Crystal  Space group  Method  Result
Sr<sub>2</sub>TeSe  #123  WC  unit cell volume 132.4 Å³; number of formula units Z 1
Ti6FeTeS  P-6  PET-OMat-S (machine-learned potential)  unit cell volume 143.6 Å³; number of formula units Z 1
TiTa2Nb2N5  R3m  PET-OMAD-S (machine-learned potential)  unit cell volume (hexagonal axes, 30 atoms) 308.3 Å³
ZnO (zinc oxide)  #216  vdW-DF-cx  unit cell volume (8 atoms) 95.22 Å³
LiBiF<sub>6</sub> (lithium hexafluorobismuthate)  #2  HSE06+D3  unit cell volume 613.9 Å³; number of atoms in the cell 48; volume per atom 12.79 Å³
Pb<sub>2</sub>ZrNbO<sub>6</sub>  #123  MACE-MPA-0 (machine-learned potential)  unit cell volume 143.8 Å³; number of formula units Z 1
cubic perovskite sodium tantalate  -  LDA  unit cell volume 60.46 Å³; number of formula units Z 1
Ca<sub>2</sub>Ni<sub>4</sub>Sb<sub>3</sub>As  #115  r2SCAN  unit cell volume 188.8 Å³; number of atoms in the cell 10